With r²SCAN, we obtain for AgCrF₇ (space group Pnma, no. 62) an energy above the ground-state hull of 10 meV per atom, a crystal binding energy relative to isolated atoms of 3.44 eV per atom and a density of 3.71 g cm⁻³.

With r²SCAN, we obtain for TiNi₃Zn₂ (space group P4/mmm, no. 123) an EFG V_zz (Ti) of -0.89 ×10²¹ V/m², an EFG asymmetry parameter η at the Ti site of 0.00, an unsigned quadrupole coupling constant (QCC) of Ti of 5.33 MHz, a highest nuclear quadrupole resonance frequency of titanium of 1.14 MHz, an EFG V_zz (Zn) of -0.40 ×10²¹ V/m² and an EFG asymmetry parameter η at the Zn site of 0.00.